First-principles data

We ran r²SCAN on As1 B1 Ba1 Ir2 (I4mm) and found that its ΔH_f is -0.68 eV per atom. When Ag1 Ba2 O6 W1 (C2/m) is calculated with r²SCAN, the ΔH_f is -2.36 eV per atom. We ran r²SCAN on O4 Pt1 Zn2 (P4322) and found that its ΔH_f is -1.23 eV per atom. When La1 Na2 Te4 Tm1 (P2/m) is calculated with r2SCAN+rVV10, the ΔH_f is -1.58 eV per atom. We ran r²SCAN on Ca4Ni4Al (C2/m) and found that its ΔH_f is -0.20 eV per atom. We ran HSE on IrCd2Sn2 (Aea2) (1 + 1 superlattice) (remark: doubtful: it includes the strain energy of another functional's geometry) and found that its ΔH_f is -0.02 eV per atom. When Cd3 In2 Se6 (P-3m1) is calculated with r2SCAN+rVV10, the ΔH_f is -0.61 eV per atom. We ran r2SCAN+rVV10 on half-Heusler TiNiSb and found that its ΔH_f is -0.56 eV per atom. We ran GGA-PBEsol on β-Mg2P2O7 (C2/m) and found that its ΔH_f is -2.65 eV per atom. We ran r²SCAN on Ba2 La2 O12 Ta2 Ti1 (R-3) and found that its ΔH_f is -3.48 eV per atom. We ran r²SCAN on Al2 Co1 Ni5 (I4/mmm) and found that its ΔH_f is -0.37 eV per atom. When Al3 Mg3 Rh1 Si2 (P-62m) is calculated with GGA-PBEsol, the ΔH_f is -0.35 eV per atom.